## GaAl2N3 [Imm2]
HSE06 results
volume of the unit cell (12 atoms): 128.4 Å³
volume per atom: 10.70 Å³